DFT results

Formula & Symmetry & Method & Other spins edge below the valence band top [eV] & Other spins edge above the conduction band bottom [eV] \\
\hline
monoclinic CaLaO$_{4}$ & Cm, monoclinic & DFT-r2SCAN & 0.32 & 4.05 \\
monoclinic Mn$_{3}$Ni$_{3}$Li$_{4}$Te$_{2}$O$_{16}$ & Cm, monoclinic & r2SCAN+U & 0.22 & 1.08 \\
orthorhombic Co$_{3}$K$_{2}$S$_{4}$ & Fmmm, orthorhombic & DFT-r2SCAN & 0.19 & 0.13 \\
monoclinic PuLaCs$_{2}$Se$_{4}$ & P2/m, monoclinic & r2SCAN+rVV10 & 1.15 & 0.71 \\
C7H5FeNO5 & P21/c & r2SCAN+rVV10 & 1.37 & 0.23 \\
Sr2AmTaO6 & P21/c & DFT-r2SCAN & 2.57 & 1.59 \\
monoclinic VScSbO$_{6}$ & C2/c, monoclinic & r2SCAN+U & 1.08 & 0.66 \\
triclinic Pu$_{3}$BiRb$_{4}$O$_{12}$ & P$\bar{1}$, triclinic & r2SCAN+U & 0.04 & 0.14 \\
monoclinic PuSr$_{2}$Cl$_{8}$ & C2/m, monoclinic & r2SCAN+U & 0.09 & 1.04 \\
monoclinic Pu$_{2}$CeCs$_{3}$Te$_{6}$ & C2/m, monoclinic & r2SCAN+rVV10 & 0.83 & 0.95 \\
trigonal CrCaRbCl$_{6}$ & P$\bar{3}$1c, trigonal & r2SCAN+U+rVV10 & 0.28 & 1.32 \\
monoclinic NpCr$_{2}$K$_{2}$S$_{6}$ & C2/m, monoclinic & DFT-r2SCAN & 0.62 & 0.91 \\